| crystal | symmetry | case | lab value | theory | remark | result |
|---|---|---|---|---|---|---|
| tetragonal CdCu₂O₂ | #141 | - | - | r2SCAN+U+rVV10 | - | density 7.24 g/cm³; energy above the lowest-energy combination of other phases 77 meV per atom |
| TlInGa2Se4 | I422 | - | - | r²SCAN | - | density 6.09 g/cm³; energy above the lowest-energy combination of other phases 58 meV per atom; E_coh 3.17 eV atom⁻¹ |
| orthorhombic TaCu₂RbSe₄ | #40 | - | - | r²SCAN | - | density 5.45 g/cm³; energy above the lowest-energy combination of other phases -10 meV per atom; E_coh 4.21 eV atom⁻¹ |
| a-As₂₅Se₂₉Te₂₇S₁₉ | - | - | - | r2SCAN+rVV10 | a learned potential made the glass | density 4.532 g/cm³; Young's modulus 16.873 GPa; ⟨CN⟩ 2.327; bond length (mean) 2.482 Å; formation energy 0.022 eV atom⁻¹ |
| NaZnIn3Bi4 | P-43m | - | - | r2SCAN+rVV10 | - | density 7.03 g/cm³; energy above the lowest-energy combination of other phases 15 meV per atom; E_coh 2.43 eV atom⁻¹; D(E_F) 0.01 per eV per atom |
| triclinic OsPdS₃ | #2 | - | - | r2SCAN+rVV10 | - | density 8.11 g/cm³; energy above the lowest-energy combination of other phases 93 meV per atom; E_coh 4.87 eV atom⁻¹; D(E_F) 0.19 per eV per atom |
| triclinic Cd₂Mg₄Te₃S₃ | #1 | - | - | r²SCAN | - | density 3.892 g/cm³; mean NN distance 2.554 Å; unit cell dimension a 7.464 Å; b-axis lattice constant 7.478 Å; c 7.481 Å; mean distance d_avg of the 4 nearest atoms from the Cd site 2.674 Å |
| rock-salt strontium monosulfide | - | - | density 3.643 g/cm³, a = 6.02 Å (298 K) | r²SCAN | - | density 3.595 g/cm³; mean NN distance 3.023 Å; unit cell dimension a 6.047 Å; mean distance d_avg of the 6 nearest atoms from the Sr site 3.023 Å |
| orthorhombic Nb₂SeS₂ | #20 | no spin | - | r2SCAN+rVV10 | - | density 5.81 g/cm³; E_coh 5.68 eV atom⁻¹; D(E_F) 0.748 per eV per atom |
| KGaO2 | Pbca | - | density 3.78 g/cm³ | r²SCAN | - | density 3.88 g/cm³; energy above the lowest-energy combination of other phases -126 meV per atom; E_coh 4.36 eV atom⁻¹ |
| NiFeZr8Ru7Te8 | F-43m | - | - | r2SCAN+rVV10 | - | density 8.71 g/cm³; energy above the lowest-energy combination of other phases 119 meV per atom; E_coh 5.66 eV atom⁻¹ |
| orthorhombic Bi₂YCs₃ | #72 | - | - | r²SCAN | - | density 4.68 g/cm³; energy above the lowest-energy combination of other phases -27 meV per atom; E_coh 2.52 eV atom⁻¹ |
| ZrTiCo4 | F-43m | - | - | GGA-PBEsol | - | density 8.340 g/cm³; mean NN distance 2.492 Å; unit cell dimension a 6.683 Å; avg. distance from Co to its 6 NNs 2.363 Å |
| monoclinic Hf₃CaSrO₈ | #8 | - | - | r²SCAN | - | density 6.920 g/cm³; mean NN distance 2.112 Å; unit cell dimension a 11.55 Å; b-axis lattice constant 6.490 Å; c 5.418 Å; β (conventional cell) 110.8 deg |
| MoPt5 | Cmmm | - | - | r²SCAN | - | density 19.41 g/cm³; energy above the lowest-energy combination of other phases 40 meV per atom; E_coh 5.88 eV atom⁻¹ |
| orthorhombic Pd₂CaBa₂ | #71 | - | - | r²SCAN | elastically unstable | density 5.36 g/cm³ |
| a-Hf₀.₇Lu₀.₃O₀.₇₄N₀.₇₄ | - | - | - | r2SCAN+rVV10 | a learned potential made the glass | density 10.0 g/cm³ |
| ZnGaSnSb3 | Imm2 | - | - | r2SCAN+rVV10 | - | density 5.66 g/cm³; energy above the lowest-energy combination of other phases 32 meV per atom; E_coh 2.85 eV atom⁻¹; D(E_F) 0.00 per eV per atom |
| Co2AlNi2 | C2/m | - | - | GGA-PBEsol | - | density 8.032 g/cm³; mean NN distance 2.431 Å; unit cell dimension a 7.752 Å; b-axis lattice constant 3.524 Å; c 5.477 Å; β (conventional cell) 133.6 deg |
| rhombohedral SnNi₃Te₄ | #160 | - | - | r2SCAN+rVV10 | - | density 7.74 g/cm³; energy above the lowest-energy combination of other phases -2 meV per atom; E_coh 3.80 eV atom⁻¹; D(E_F) 0.44 per eV per atom |
| monoclinic Pd₅Te₇ | #12 | - | - | r²SCAN | - | density 8.09 g/cm³; energy above the lowest-energy combination of other phases 103 meV per atom; E_coh 3.28 eV atom⁻¹; D(E_F) 0.51 per eV per atom |
| amorphous Zr₆₂Si₂₆Ti₁₂ alloy | - | - | - | r²SCAN | a learned potential made the glass | density 5.783 g/cm³; formation energy -0.404 eV atom⁻¹ |
| a-Si₀.₅₉B₀.₄₁O₁.₂₈₃N₀.₃₄₁ | - | - | - | r2SCAN+rVV10 | a learned potential made the glass | density 2.201 g/cm³; Young's modulus 68.606 GPa; mean cationic coordination number ⟨CN⟩ 3.535; bond length (mean) 1.562 Å; formation energy -2.342 eV atom⁻¹ |
| orthorhombic Zn₂Au₄Y₃ | #38 | - | - | r2SCAN+rVV10 | - | density 10.67 g/cm³; energy above the lowest-energy combination of other phases 12 meV per atom; E_coh 4.30 eV atom⁻¹; D(E_F) 0.57 per eV per atom |